Calculated properties

r2SCAN predicts that ScSb<sub>5</sub>O<sub>14</sub>(111) surface (No. 2) (on: cation) (remark: with the NH3 split) has an adsorption energy of NH3 on a metal or metalloid ion of -2.82 eV.